Computed values

- Rh6Pd5 (P-1), face: (1 0 -1): a learned potential, on slabs that it relaxed and DFT didn't average surface energy of the equilibrium crystal shape from slabs relaxed with a machine-learned potential rather than DFT 2.44 J/m^2, surface area share of the dominant form in the equilibrium morphology (slabs relaxed by ML potential, not DFT) 16 %, flatness of the equilibrium crystal shape from slabs relaxed with a machine-learning potential rather than DFT 1.01, equilibrium morphology elongation (slabs optimised with an ML potential, not with DFT) 1.005, equilibrium morphology sphericity (slabs optimised by ML potential, not by DFT) 0.94, surface area contribution of {10−1} to the equilibrium morphology (slabs optimised with an ML potential, not DFT) 2 %
- AlMnSi (P4/nmm, tetragonal): a learned potential, on slabs that it relaxed and DFT didn't average surface energy of the equilibrium crystal shape from slabs relaxed with a machine-learned potential rather than DFT 2.25 J/m^2, surface area share of the dominant form in the equilibrium morphology (slabs relaxed by ML potential, not DFT) 23 %, flatness of the equilibrium crystal shape from slabs relaxed with a machine-learning potential rather than DFT 1.11, equilibrium morphology elongation (slabs optimised with an ML potential, not with DFT) 1, equilibrium morphology sphericity (slabs optimised by ML potential, not by DFT) 0.95